full matrix elements in PBEsol, on HSE06's bands run on Ra2AgBi (Fm-3m), carriers: holes finished: μh from full matrix elements = 190 cm2/V·s
DFT-r2SCAN run on rhombohedral Co6 Ni1 (R-3) finished: net magnetic moment μ = 1.67 μB/atom